Formula  Space group  Case  expt.  Functional  Compression modulus [GPa]
MoWCr2Ni2  Pmma  2 + 2 superlattice  -  PET-OMat-S (machine-learned potential)  242
La2Pt3AuGe4  P-4m2  -  -  r2SCAN  129
In3PTe3  Pmn21  -  -  r2SCAN+rVV10  35
K3WO5  P4/nmm  -  -  r2SCAN+U  31
BaPt2As2  I4/mmm  -  -  PBEsol  100
Ta4CoSi  P4/mbm  -  -  r2SCAN  232
Sr2La3Si7  P-62m  -  -  r2SCAN  64
Ca2NiSi2  C2/m  -  -  r2SCAN  61
Hf3TaAl8  R3m  -  -  r2SCAN  135
Li2MgCdAs2  P-4m2  -  -  MACE-MPA-0 (machine-learned potential)  54
MgO (magnesium oxide)  P3m1  -  MgO (periclase, Fm-3m): bulk modulus = 160 GPa (single crystal, 298 K, adiabatic)  r2SCAN  125
Ga4CO4  Cmc21  -  -  PBEsol  116
Ti4HfC4  I4/m  -  -  GFN1-xTB (tight binding)  197
Ba2AlNbO6  Fm-3m  -  -  MACE-MPA-0+D3(BJ) (machine-learned potential)  171
AgPd2AuF8  P-1  -  -  r2SCAN+rVV10  58
Li3MgPd4Be16  P-43m  -  -  r2SCAN  121